| Compound | Symmetry | Functional | Result |
|---|---|---|---|
| Ga4Pt3Sr | No. 123 | r2SCAN | imaginary part of the dielectric constant due to interband transitions at 3 eV 8.1; imaginary part of the dielectric constant due to interband transitions at 5 eV 6.3 |
| CuFe2Ni | No. 47 | r2SCAN | imaginary part of the dielectric constant due to interband transitions at 0.5 eV 44; imaginary part of the dielectric constant due to interband transitions at 0.75 eV 24; imaginary part of the dielectric constant due to interband transitions at 1 eV 17; imaginary part of the dielectric constant due to interband transitions at 1.25 eV 19; imaginary part of the dielectric constant due to interband transitions at 1.5 eV 20; imaginary part of the dielectric constant due to interband transitions at 2 eV 21 |
| Ba3Bi4In4 | No. 71 | r²SCAN+rVV10 | imaginary part of the dielectric constant due to interband transitions at 3 eV 13; imaginary part of the dielectric constant due to interband transitions at 5 eV 5.3 |
| Ca6In2N | No. 225 | r2SCAN | imaginary part of the dielectric constant due to interband transitions at 3 eV 9.3; imaginary part of the dielectric constant due to interband transitions at 5 eV 5.9 |
| Ba2CuPt4Zn3 | No. 115 | r2SCAN | imaginary part of the dielectric constant due to interband transitions at 0.5 eV 47; imaginary part of the dielectric constant due to interband transitions at 0.75 eV 51; imaginary part of the dielectric constant due to interband transitions at 1 eV 36; imaginary part of the dielectric constant due to interband transitions at 1.25 eV 31; imaginary part of the dielectric constant due to interband transitions at 1.5 eV 22; imaginary part of the dielectric constant due to interband transitions at 2 eV 15 |
| Ga5HfRh6 | No. 65 | r2SCAN | imaginary part of the dielectric constant due to interband transitions at 3 eV 16; imaginary part of the dielectric constant due to interband transitions at 5 eV 9.0 |
| Ca3AgAl3Sn2 | P-62m | r2SCAN | imaginary part of the dielectric constant due to interband transitions at 3 eV 14; imaginary part of the dielectric constant due to interband transitions at 5 eV 4.9 |
| BaTa5O8 | P4/m | r2SCAN | imaginary part of the dielectric constant due to interband transitions at 3 eV 6.2; imaginary part of the dielectric constant due to interband transitions at 5 eV 3.7 |
| CaSe5Y4 | No. 87 | r2SCAN | imaginary part of the dielectric constant due to interband transitions at 0.5 eV 53; imaginary part of the dielectric constant due to interband transitions at 0.75 eV 9.7; imaginary part of the dielectric constant due to interband transitions at 1 eV 4.0; imaginary part of the dielectric constant due to interband transitions at 1.25 eV 2.5; imaginary part of the dielectric constant due to interband transitions at 1.5 eV 1.8; imaginary part of the dielectric constant due to interband transitions at 2 eV 1.4 |
| YbCu4Ga8 | I4/mmm | r2SCAN | imaginary part of the dielectric constant due to interband transitions at 0.5 eV 96; imaginary part of the dielectric constant due to interband transitions at 0.75 eV 72; imaginary part of the dielectric constant due to interband transitions at 1 eV 61; imaginary part of the dielectric constant due to interband transitions at 1.25 eV 51; imaginary part of the dielectric constant due to interband transitions at 1.5 eV 53; imaginary part of the dielectric constant due to interband transitions at 2 eV 36 |
| CuLa2Pt | No. 11 | r2SCAN | imaginary part of the dielectric constant due to interband transitions at 0.5 eV 59; imaginary part of the dielectric constant due to interband transitions at 0.75 eV 35; imaginary part of the dielectric constant due to interband transitions at 1 eV 29; imaginary part of the dielectric constant due to interband transitions at 1.25 eV 23; imaginary part of the dielectric constant due to interband transitions at 1.5 eV 17; imaginary part of the dielectric constant due to interband transitions at 2 eV 11 |
| Li4CaIn8 | I4/mmm | r2SCAN | imaginary part of the dielectric constant due to interband transitions at 0.5 eV 107; imaginary part of the dielectric constant due to interband transitions at 0.75 eV 66; imaginary part of the dielectric constant due to interband transitions at 1 eV 55; imaginary part of the dielectric constant due to interband transitions at 1.25 eV 53; imaginary part of the dielectric constant due to interband transitions at 1.5 eV 34; imaginary part of the dielectric constant due to interband transitions at 2 eV 23 |